Calculated properties

Q: What does DFT (r2SCAN) give for NaRa2IrO6 (space group Fm-3m)?
A: The E_hull is 0.0 meV atom⁻¹, the atomisation energy per atom is 4.75 eV atom⁻¹, the Fermi-level density of states is 0.45 per eV per atom, the bare linear specific-heat coefficient γb is 10.7 mJ/(mol K²), the ρ is 8.53 g/cc and the spin-orbit-corrected formation energy per atom is -1.944 eV atom⁻¹.

Task: estimate the DFT (r2SCAN) result for NiRhIr2 (space group I-4m2).
Answer: E_hull 17 meV atom⁻¹, atomisation energy per atom 6.09 eV atom⁻¹, Fermi-level density of states 1.09 per eV per atom, bare linear specific-heat coefficient γb 10.28 mJ/(mol K²), ρ 17.09 g/cc and spin-orbit-corrected formation energy per atom -0.017 eV atom⁻¹